Simulation summary

compound & symmetry & case & functional & remark & result \\
\hline
Pb(SeH)Br & C2/m & - & r2SCAN+rVV10 & - & average volume per atom 25.4 Å³ per atom \\
LiY6Al3Se14 (lithium yttrium aluminum selenide) & P3 & - & r²SCAN & - & shear elastic modulus 31 GPa; modulus of elasticity 79 GPa \\
Ba2MnSnO6 (barium manganese tin oxide) & Fm-3m & - & r2SCAN+U & - & average volume per atom 13.0 Å³ per atom \\
MgZrIrIn intermetallic & F-43m & - & r²SCAN & - & max. phonon frequency 316 cm-1; ω_LO,max at Γ 300 cm-1; ⟨ω_ph⟩ 170 cm-1; Debye temperature from the first moment of the phonon density of states 326 K; largest phonon band gap 64 cm-1; phonon zero-point energy E_ZP 31.6 meV atom⁻¹ \\
ScLaNi4 intermetallic & F-43m & - & PET-OMat-S (machine-learned potential) & - & G_VRH 38.00 GPa; Young's modulus (Voigt–Reuss–Hill average) 102.7 GPa; elastic constant C11 155.6 GPa; elastic constant C12 94.89 GPa; elastic constant C44 44.16 GPa; Poisson's ratio ν_H in the Hill approximation 0.351 \\
Sr6Ga5 intermetallic & Immm & - & r²SCAN & - & worst-axis ρ_0λ 62.9 ×10⁻¹⁶ Ω m²; transport spin polarisation -59 % \\
ZnO(10-10)–FeGe interface & - & - & r2SCAN with HSE06 band edges & this method failed its lab check & Schottky barrier to the conduction band 0.02 eV; Schottky barrier to the valence band 2.48 eV \\
Heusler Ni2ZrAl(111) slab & - & terminated by Zr over Ni & r²SCAN & - & work function 2.59 eV \\
PrAg2Si2 (praseodymium silver silicide) & I4/mmm & (101) slab & r²SCAN & - & surface energy γ 1.32 J/m² \\
Ba2Pt6GeAs & R-3m & (11-20) surface, 10.0 Å film & GGA-PBEsol & - & electronic DOS in a window of about ±0.2 eV centered on the Fermi energy 0.412 states/eV per atom \\
Cd2Zn4SeS5 & P1 & +3% uniaxial strain along [001] & HSE & - & calculated minimum direct energy gap 2.532 eV \\
ordered In0.5Al0.5P0.25As0.75 & P-4m2 & +2% biaxial strain in the (110) plane & PBEsol+D4 & - & average volume per atom 24.7 Å³ per atom \\
Y2PS & R-3m & - & r²SCAN & - & ω_p 5.2 eV; v_F,rms 0.85 ×10⁶ m/s; Fermi-level density of states g(E_F) summed over spin 0.31 per eV per atom; λ_e-ph 0.29; electron–phonon transport coupling constant λ_tr 0.36; phonon energy ħω where cumulative λ_tr(ω) reaches λ_tr/2 19 meV \\
MgCd2SeSTe & Cm & +3% biaxial strain in the (001) plane & r2SCAN+SOC & - & calculated band gap E_g 1.39 eV \\
Ni(NO3)2 & Pa-3 & - & r2SCAN+U and HSE06 & - & clamped-ion dielectric permittivity ε(∞) 2.79; ε_ion 1.98; index of refraction 1.67; n_max − n_min 0.000; sub-bandgap reflectance 0.063; electronic polarisability 9.06 Å³ per formula unit \\
Si0.59375Ge0.34375Sn0.0625/Ge heterojunction, pseudomorphic on Ge(110) & - & - & HSE06 + spin-orbit coupling & - & E_c(Ge) - E_c(Si0.59375Ge0.34375Sn0.0625) 0.160 eV; E_v(Si0.59375Ge0.34375Sn0.0625) - E_v(Ge) -0.341 eV; calculated bandgap of Si0.59375Ge0.34375Sn0.0625 0.897 eV; calculated bandgap of Ge 0.716 eV \\